Task: estimate the AMSET without the carriers' screening of phonons (r2SCAN's bands fitted to HSE06's, with spin-orbit coupling) result for Ag2ZnGeSe4 (space group I-4) (temperature: 600, bands: hse06, carriers: electrons, doping: 19).
Answer: n-type Seebeck coefficient S (10¹⁹ cm⁻³, 600 K, AMSET) -149 uV/K, AMSET-calculated power factor (PF) at 600 K, maximised over electron concentration 5.4 μW/(cm K²), maximum n-type power factor along the best axis at 600 K (AMSET) 5.4 μW/(cm K²), ratio of the maximum n-type power factor along the best axis to the worst-axis power factor at the same carrier concentration (AMSET, 600 K) 1.0 and maximum n-type thermoelectric figure of merit at 600 K for an assumed κ$_L$ 0.27